Li2TlBi (Fm-3m) by r2SCAN+rVV10 -> unit cell volume 358.4 Å³, number of formula units Z 4
Au2AgZn (Cmmm) by DFT (LDA) -> unit cell volume (8 atoms) 126.1 Å³
NaCuO (I4/mmm) by DFT-r2SCAN -> unit cell volume (24 atoms) 357.1 Å³
SrPbGe2O6 (Fm-3m) by WC -> unit cell volume 449.7 Å³, number of atoms in the cell 40
Hf4Pb2C3 (P-6m2) by DFT-r2SCAN -> unit cell volume (Z = 2) 308.5 Å³
K4PI (R-3m) by PET-OMAD-S (machine-learned potential) -> unit cell volume (hexagonal axes, Z = 3) 767.8 Å³
PtPdAgGa (P4mm) by PET-OMat-S (machine-learned potential) -> unit cell volume (Z = 1) 62.91 Å³
BaTi4O6 (Pmm2) by r2SCAN+U -> unit cell volume (Z = 1) 134.2 Å³, volume per atom 12.20 Å³
Ba2YbSc2S6 (C2/c) by DFT-r2SCAN -> unit cell volume 1081 Å³, number of atoms in the cell 44
Sc3Ni4Al (R-3m) by DFT-r2SCAN -> unit cell volume (hexagonal axes) 349.7 Å³, number of formula units Z 3, volume per atom 14.57 Å³
MgPt6Si (P4/mmm) by DFT-r2SCAN -> unit cell volume 118.6 Å³, number of formula units Z 1, volume per atom 14.82 Å³
Co4HfZrSi4 (C2/m) by DFT-PBEsol -> unit cell volume 261.1 Å³, number of atoms in the cell 20
Co6AuGe4 (R-3m) by DFT-PBE -> unit cell volume (hexagonal axes) 424.1 Å³, number of formula units Z 3
Zn4SSeTe2 (I-42m) by PET-MAD-S 1.6 (machine-learned potential) -> unit cell volume 395.0 Å³, number of formula units Z 2, volume per atom 24.68 Å³
AlLuTa2O8 (P2) by DFT-r2SCAN -> unit cell volume (Z = 1) 136.0 Å³
Sr4Mg2Sb3As (Cm) by mBEEF -> unit cell volume 664.6 Å³, number of atoms in the cell 20, volume per atom 33.23 Å³
MgAgInSn (Cm) by DFT-r2SCAN -> unit cell volume (Z = 2) 192.6 Å³, volume per atom 24.08 Å³
BaGaTaO5 (C2/c) by SevenNet-l3i5 (machine-learned potential) -> unit cell volume 479.7 Å³, number of formula units Z 4, volume per atom 14.99 Å³
AgCrSe2 (silver chromium diselenide) (R3m) by PET-OMat-S (machine-learned potential) -> unit cell volume (hexagonal axes, 12 atoms) 258.7 Å³
Co2In2SnSb (R3m) by DFT-PBEsol -> unit cell volume (hexagonal axes) 342.8 Å³, number of atoms in the cell 18
TiMo3S8 (P-6m2) by r2SCAN+rVV10 -> unit cell volume 220.1 Å³, number of atoms in the cell 12
orthorhombic CaVO3 by r2SCAN+U -> unit cell volume 215.6 Å³, number of formula units Z 4
AgZrO3 (I4/mmm) by DFT-r2SCAN -> unit cell volume (20 atoms) 244.8 Å³, volume per atom 12.24 Å³
SmPd2Al3 (P6/mmm) by r2SCAN+rVV10 -> unit cell volume 105.8 Å³, number of atoms in the cell 6, volume per atom 17.64 Å³